{"compound": "Ag2Nb3", "space_group": "P63/mmc", "method": "r2SCAN meta-GGA", "volume of the unit cell [Å³]": 203.9, "number of formula units Z": 2}
{"compound": "AlTl2Se2Br", "space_group": "Cccm", "method": "r2SCAN+rVV10", "volume of the unit cell (24 atoms) [Å³]": 692.2}
{"compound": "ZnRh2Ca2", "space_group": "C2/c", "method": "MACE-MPA-0 (machine-learned potential)", "volume of the unit cell (20 atoms) [Å³]": 421.5, "volume per atom [Å³]": 21.08}
{"compound": "GaYGe2", "space_group": "P4/mmm", "method": "DFT-LDA", "volume of the unit cell (4 atoms) [Å³]": 73.82}
{"compound": "MgCa", "space_group": "R-3m", "method": "PET-OMat-S (machine-learned potential)", "volume of the unit cell (hexagonal axes) [Å³]": 195.6, "number of formula units Z": 3}
{"compound": "Bi2Ca", "space_group": "Cmcm", "method": "optB88-vdW", "volume of the unit cell (12 atoms) [Å³]": 372.7}
{"compound": "Ni7BiS16", "space_group": "R-3", "method": "r2SCAN meta-GGA", "volume of the unit cell (hexagonal axes) [Å³]": 1192, "number of atoms in the cell": 72, "volume per atom [Å³]": 16.56}
{"compound": "Co4MgO5", "space_group": "I-4m2", "method": "PET-OMat-S (machine-learned potential)", "volume of the unit cell [Å³]": 245.7, "number of atoms in the cell": 20}
{"compound": "Pt3BiIn6", "space_group": "Cm", "method": "r2SCAN meta-GGA", "volume of the unit cell (Z = 2) [Å³]": 482.9}
{"compound": "NbWTa2", "space_group": "F-43m", "method": "TPSS", "volume of the unit cell [Å³]": 277.1, "number of formula units Z": 4, "volume per atom [Å³]": 17.32}
{"compound": "Hf4WAl2Si", "space_group": "I4/mcm", "method": "r2SCAN meta-GGA", "volume of the unit cell [Å³]": 580.2, "number of formula units Z": 4, "volume per atom [Å³]": 18.13}
{"compound": "Sr2LiGe3", "space_group": "Pnnm", "method": "GGA-PBEsol", "volume of the unit cell [Å³]": 589.4, "number of atoms in the cell": 24, "volume per atom [Å³]": 24.56}